Computed values

According to PET-MAD-S 1.6+D3(BJ) (machine-learned potential), a sheet of Te2As2S (two layers, parallel, Te over Te) has a binding energy per unit area between the two layers of 0.220 J m-2.